DFT results

According to r²SCAN, orthorhombic strontium rhodium oxide (SrRh2O4) [Pmmn, #59] has a formation energy of -1.60 eV per atom.